Ag2AuIn2Sb2 in P-1 by r2SCAN (remark: doubtful: a label or description may not fit the structure that was computed) => mixing energy relative to Au$_{3}$In$_{2}$Sb$_{2}$ and Ag$_{3}$In$_{2}$Sb$_{2}$ in the C2/m structure -4.809 meV atom⁻¹